Calculated properties

Compound & Space group & Functional & Result \\
\hline
Sc3Mn2RhGe3 & Amm2 & r2SCAN meta-GGA & electrons per atom (filled shells, Ge 4s) 1.4; band centre from the Fermi level (filled shells, Ge 4s) -9.30 eV; electrons per atom (filled shells, Ge 4p) 3.4; band centre from the Fermi level (filled shells, Ge 4p) -3.09 eV \\
La2Ni4Ge3Sb & P-4m2 & r2SCAN meta-GGA & electrons per atom (filled shells, La 5d) 2.3; band centre from the Fermi level (filled shells, La 5d) -2.83 eV; electrons per atom (filled shells, La 4f) 0.2; band centre from the Fermi level (filled shells, La 4f) -1.85 eV; electrons per atom (filled shells, Ni 3d) 8.9; band centre from the Fermi level (filled shells, Ni 3d) -1.96 eV \\
Lu5Si3C & P6_3/mcm & r2SCAN meta-GGA & electrons per atom (filled shells, Lu 5d) 2.1; electrons per atom (filled shells, Lu 4f) 14; band centre from the Fermi level (filled shells, Lu 4f) -4.46 eV; electrons per atom (filled shells, Si 3p) 3.1; band centre from the Fermi level (filled shells, Si 3p) -2.11 eV; electrons per atom (filled shells, C 2p) 3.3 \\
Pb7Sb8S19 & C2/c & r²SCAN+rVV10 & electrons per atom (filled shells, Pb 6s) 1.9; band centre from the valence band top (filled shells, Pb 6s) -6.89 eV; electrons per atom (filled shells, Pb 6p) 1.5; electrons per atom (filled shells, Sb 5s) 1.8; band centre from the valence band top (filled shells, Sb 5s) -8.40 eV; electrons per atom (filled shells, Sb 5p) 2.4 \\